Nb₆Mg₃O₁₁ in P3̄m1, trigonal by r²SCAN → unit cell volume 236.6 Å³, number of formula units Z 1
CuPdZrSi₂ in I4̄m2, tetragonal by r²SCAN → cell volume V (10 atoms) 150.1 Å³, volume per atom 15.01 Å³
B1 HoS by HSE → unit cell volume 162.8 Å³, number of formula units Z 4, volume per atom 20.35 Å³
V3Mo3Ge2 in R32 by r²SCAN → unit cell volume (hexagonal axes, 24 atoms) 337.9 Å³, volume per atom 14.08 Å³
ScAsS₄ in P1̄, triclinic by HSE06+D3 → conventional cell volume 281.3 Å³, number of atoms in the cell 12
AuBS₂ in Pmc2₁, orthorhombic by rev-vdW-DF2 → cell volume (8 atoms) 157.0 Å³
Ni₅Nb in Cmmm, orthorhombic by optB86b-vdW → unit cell volume 139.4 Å³, number of formula units Z 2
Rb2CaMgBi2 in P-4m2 by DFT-LDA → unit cell volume (6 atoms) 217.7 Å³